First-principles data

r2SCAN gives orthorhombic LiCa3SnSb (Pmc21, No. 26) a magnetic moment of 0.00 μB per formula unit.
r2SCAN predicts that orthorhombic MgAlB6 (Cmce, No. 64) has a magnetic moment per formula unit of 0.00 μB.
vdW-DF3-opt2 gives hexagonal NaSnP (P63mc, No. 186) a net magnetic moment of 0.00 μB per formula unit.
r2SCAN+rVV10 predicts that orthorhombic Hg4ZrCl5 (Amm2, No. 38) has a net magnetic moment of 0.00 μB/formula unit.
HSE06 gives trigonal BiGaTeO6 (P312, No. 149) a total spin moment of 0.00 μB per formula unit.
r2SCAN+D3(BJ) predicts that rhombohedral VSb3Te8 (R-3m, No. 166) (remark: another spin order may be lower) has a magnetic moment of 1.49 μB/formula unit.
r2SCAN-L gives PbInFeF6 (P3m1) (remark: another spin order may be lower) a net moment of 5.00 μB/formula unit.
LDA predicts that tetragonal MnPd2PtNi4 (P4/mmm, No. 123) (remark: another spin order may be lower) has a total magnetic moment per formula unit of 5.58 μB.
r2SCAN predicts that tetragonal Rb2ScInO4 (I-4, No. 82) has a total spin moment of 0.00 μB/formula unit.
r2SCAN gives cubic MgNiGe (F-43m, No. 216) a total spin moment of 0.00 μB/formula unit.
PBEsol gives Dy6ReO12 (P21/c) (remark: 4f moments left out; the magnetic order is undecided) a total magnetic moment of 1.00 μB per formula unit.
r2SCAN gives cubic zinc phosphide (Ia-3, No. 206) a net magnetic moment per formula unit of 0.00 μB.
r2SCAN gives NbFe9Al2 (P4/mmm) a magnetic moment of 19.55 μB/formula unit.
r2SCAN+rVV10 predicts that monoclinic La4GaTe3 (P2/c, No. 13) has a magnetic moment of 0.00 μB per formula unit.
vdW-DF-cx predicts that B35 iron germanide (remark: in its own antiferromagnetic order) has a magnetic moment per formula unit of 0.00 μB.
r2SCAN gives Sn4GeTe4Se (R3m) a total magnetic moment per formula unit of 0.00 μB.
PBE predicts that FePtNi2 (Pmm2) (remark: another spin order may be lower) has a magnetic moment per formula unit of 4.80 μB.
r2SCAN0 predicts that orthorhombic Li2BeCl4 (Pmn21, No. 31) has a total spin moment per formula unit of 0.00 μB.
r2SCAN predicts that hexagonal UAuGe (P63/mmc, No. 194) has a total magnetic moment of 0.00 μB per formula unit.
r2SCAN gives cubic Y3O4 (Fd-3m, No. 227) a total spin moment of 0.34 μB/formula unit.
r2SCAN gives trigonal Sr2ZrVS6 (P-3m1, No. 164) (remark: another spin order may be lower) a total spin moment of 1.01 μB per formula unit.
r2SCAN gives Bi2Co2Ga2O9 (Pbam) a total spin moment of 0.00 μB/formula unit.
r2SCAN+rVV10 predicts that monoclinic NbSCl2 (C2, No. 5) has a net magnetic moment of 0.00 μB per formula unit.
r2SCAN predicts that RbUO3 (Pm-3m) (remark: other calculations of this phase find no net moment) has a magnetic moment of 1.0 μB per formula unit.